Computed values

compound & symmetry & system & method & magnetic moment per atom [μB per atom] \\
\hline
ordered VS$_{1.5}$Se$_{0.5}$ & No. 156 & at the lattice parameters of Cr$_2$S$_3$Se & HSE06+D3(BJ) & 0.33 \\